DFT results

Mn3Si (space group I4/mmm) / r2SCAN / conventional cell volume: 96.24 Å³ / number of formula units Z: 2 / volume per atom: 12.03 Å³
LaRu2Ge2 (space group I4/mmm) / PBEsol / conventional cell volume (Z = 2): 183.2 Å³ / volume per atom: 18.32 Å³
Ag5PdSn2 (space group Pmm2) / r2SCAN / conventional cell volume: 146.0 Å³ / number of atoms in the cell: 8
Na2LiMnF6 (space group P2_1/c) / r2SCAN+U / conventional cell volume: 222.4 Å³ / number of formula units Z: 2
YScLa2O6 (space group P-3m1) / r2SCAN / conventional cell volume: 162.1 Å³ / number of atoms in the cell: 10
MgP4 (space group P2_1/c) / r2SCAN / conventional cell volume (Z = 2): 196.2 Å³
rutile TiO2 (space group P4_2/mnm) / HSE06 / conventional cell volume: 61.80 Å³ / number of formula units Z: 2
rock-salt VN (space group Fm-3m) / CHGNet 0.3.0 (machine-learned potential) / conventional cell volume (Z = 4): 70.27 Å³ / volume per atom: 8.783 Å³
Ag4SnBi (space group F-43m) / HISS / conventional cell volume: 513.2 Å³ / number of formula units Z: 4 / volume per atom: 21.38 Å³
Au5Cu4Ga2 (space group C2/m) / r2SCAN / conventional cell volume: 330.3 Å³ / number of atoms in the cell: 22
Sc6Co3As2P (space group C2) / r2SCAN+rVV10 / conventional cell volume (Z = 2): 405.1 Å³
BaTi2O5 (space group C2) / r2SCAN / conventional cell volume: 612.5 Å³ / number of atoms in the cell: 48 / volume per atom: 12.76 Å³
PoTe (space group P2) / r2SCAN+rVV10 / conventional cell volume: 213.9 Å³ / number of atoms in the cell: 6
Cd3HgZn2Se6 (space group P3m1) / PET-MAD-S 1.6+D3(BJ) (machine-learned potential) / conventional cell volume: 317.3 Å³ / number of atoms in the cell: 12 / volume per atom: 26.44 Å³
Ca2In (space group Pnma) / PBE / conventional cell volume (Z = 4): 389.2 Å³
Hf2SnSiO8 (space group I-4m2) / PBE / conventional cell volume: 292.1 Å³ / number of formula units Z: 2
SnSiO4 (space group Cmmm) / r2SCAN / conventional cell volume: 118.6 Å³ / number of atoms in the cell: 12
face-centered cubic La / r2SCAN / conventional cell volume (4 atoms): 146.8 Å³
LiCuGa2Se4 (space group I-4) / r2SCAN / conventional cell volume: 358.9 Å³ / number of atoms in the cell: 16 / volume per atom: 22.43 Å³
TbPtSn (space group P-62m) / r2SCAN / conventional cell volume (9 atoms): 195.2 Å³
CeBiNSe2 (space group P4/nmm) / r2SCAN / conventional cell volume (Z = 2): 243.2 Å³
InGaN2 (space group Cm) / MACE-MPA-0 (machine-learned potential) / conventional cell volume (16 atoms): 220.2 Å³ / volume per atom: 13.76 Å³
SrMnCl4 (space group I4_1/a) / r2SCAN+U / conventional cell volume (Z = 4): 635.0 Å³
Ba3Mn2O8 (space group R-3m) / r2SCAN+U / conventional cell volume (hexagonal axes, 39 atoms): 607.2 Å³